| crystal | symmetry | theory | result |
|---|---|---|---|
| VMoO2 | Pc | r2SCAN+U | electron mass (along c) 0.064 m_e; electron mass (along b) 0.21 m_e |
| SrAg2TlCl8 | P2/m | r2SCAN+rVV10 | electron mass (along b) 1.3 m_e; electron mass (along a) 45 m_e |
| GaTlO2 | Ima2 | DFT (r2SCAN) | electron mass (along c) 0.50 m_e; electron mass (along b) 0.55 m_e; electron mass (along a) 0.56 m_e |
| C3H12NNaO8P2 | P-1 | r2SCAN+rVV10 | electron mass (at 17° from the normal to the bc plane) 0.98 m_e; electron mass (at 17° from c) 1.2 m_e; electron mass (at 15° from b) 2.7 m_e |
| TlTcF6 | R-3m | DFT (r2SCAN) | electron mass (in the ab plane) 11 m_e; electron mass (along c) 1.0 m_e |
| Zn2CdCs2O4 | C2/m | DFT (r2SCAN) | electron mass (along b) 0.34 m_e; electron mass (along a) 0.38 m_e; electron mass (normal to the ab plane) 0.38 m_e |
| HgCdIn2I4 | C2/m | r2SCAN+rVV10 | electron mass (at 4° from a) 0.38 m_e; electron mass (along b) 0.56 m_e; electron mass (at 4° from the normal to the ab plane) 0.99 m_e |
| NiNaCl4 | P-1 | r2SCAN+U+rVV10 | electron mass (at 14° from [011]) 0.91 m_e; electron mass (at 17° from [1−11]) 2.4 m_e |
| CuNaCl4 | P21/c | r2SCAN+rVV10 | electron mass (at 7° from the normal to the bc plane) 1.6 m_e; electron mass (along b) 2.3 m_e; electron mass (at 7° from c) 8.7 m_e |
| LaCr2CmO6 | Pmc21 | r2SCAN+U | electron mass (along a) 0.86 m_e; electron mass (along b) 1.4 m_e; electron mass (along c) 1.4 m_e |
| thallium tetrachlorozincate (Tl2ZnCl4) | P21/m | r2SCAN+rVV10 | electron mass (along b) 0.46 m_e; electron mass (at 17° from a) 0.55 m_e; electron mass (at 17° from the normal to the ab plane) 0.81 m_e |
| NH4PbCl3 | R3 | DFT (r2SCAN) | electron mass (in the ab plane) 0.75 m_e; electron mass (along c) 0.39 m_e |
| CePdI6 | P-31m | r2SCAN+rVV10 | electron mass (along c) 19 m_e |
| FeCuY2O6 | P21/c | r2SCAN+U | electron mass (along b) 1.4 m_e; electron mass (at 19° from the normal to the ab plane) 2.9 m_e; electron mass (at 19° from a) 4.1 m_e |
| C14H15NO3 | P21 | r2SCAN+rVV10 | electron mass (along b) 7.9 m_e; electron mass (at 5° from the normal to the ab plane) 9.7 m_e; electron mass (at 5° from a) 20 m_e |
| IrCs3F7 | P4/mbm | DFT (r2SCAN) | electron mass (in the ab plane) 47 m_e |